Compound  Space group  Theory  Result
Li$_5$PuO$_6$  C2/m  r2SCAN  unit cell volume (24 atoms) 224.9 Å³
Au$_3$Hg$_2$In$_3$Se$_8$  P$\bar{4}$  PBEsol  unit cell volume 440.5 Å³; number of formula units Z 1; volume per atom 27.53 Å³
Al$_2$TeS$_5$  P1  r2SCAN+rVV10  unit cell volume 1341 Å³; number of formula units Z 7
Cu3Au-type AuAg$_3$  -  HSE06  unit cell volume 70.47 Å³; number of atoms in the cell 4
Sc2VWC4  P-6m2  r2SCAN  unit cell volume (8 atoms) 86.80 Å³; volume per atom 10.85 Å³
K$_2$NaAuF$_6$  Fm$\bar{3}$m  MS1  unit cell volume (40 atoms) 645.0 Å³
Mn2Ir2Co2GaSi  P-4m2  HSE06  unit cell volume 103.6 Å³; number of formula units Z 1
Sr$_2$Mg$_2$Ag$_4$AlIn$_3$  Cm  r2SCAN  unit cell volume 583.4 Å³; number of formula units Z 2; volume per atom 24.31 Å³
ordered NbS$_{1.5}$Se$_{0.5}$  P3m1  GFN1-xTB (tight binding)  unit cell volume 99.03 Å³; number of atoms in the cell 6; volume per atom 16.50 Å³
Ta$_4$NbMoC$_3$  P3m1  MACE-MPA-0 (machine-learned potential)  unit cell volume 122.6 Å³; number of atoms in the cell 9; volume per atom 13.63 Å³
PbSnHf$_2$O$_6$  P4/mmm  r2SCAN  unit cell volume (10 atoms) 138.5 Å³
L12 scandium trialuminide  -  PET-OMAD-S (machine-learned potential)  unit cell volume (4 atoms) 67.45 Å³